Simulation summary

| Crystal | Symmetry | Method | Remark | Result |
|---|---|---|---|---|
| rutile cobalt fluoride | - | DFT (PBE) | in its own antiferromagnetic order | magnetic moment 0.00 μB/formula unit |
| K3BiS3 | P213 | DFT (r2SCAN) | - | net magnetic moment 0.00 μB per formula unit |
| Ir6AgNi | P4/mmm | hybrid DFT (HSE06) | another spin order may be lower | total spin moment per formula unit 5.29 μB |
| Ga2Mg2Se5 | P-3m1 | r2SCAN+rVV10 | - | net moment per formula unit 0.00 μB |